DFT results

crystal	functional	remark	computed band gap of the dielectric [eV]
GaN with a Nd0.8Sc0.2O1.09N0.27 overlayer	dielectric-dependent PBE0	a learned potential made the glass; 4f levels left out	3.39
amorphous Si3N4 on AlGaAs2	dielectric-dependent PBE0	a learned potential made the glass; this method failed its lab check	4.655
amorphous Mg0.7In0.3O1.15 on Ge	dielectric-dependent PBE0	a learned potential made the glass; this method failed its lab check	4.047
4H-SiC with an Y0.9Er0.1O1.5 overlayer	dielectric-dependent PBE0	a learned potential made the glass; 4f levels left out	5.607
GaN with a Ti0.8Be0.2O1.1N0.47 overlayer	dielectric-dependent PBE0	a learned potential made the glass	3.238
Ge7Sn with a B0.9Si0.1O1.55 overlayer	dielectric-dependent PBE0	a learned potential made the glass; this method failed its lab check	10.651
amorphous Si0.7Y0.3O1.85 on 4H-SiC	dielectric-dependent PBE0	a learned potential made the glass	7.81
amorphous Ca0.6Er0.4O1.03N0.11 on 4H-SiC	dielectric-dependent PBE0	a learned potential made the glass; 4f levels left out	3.721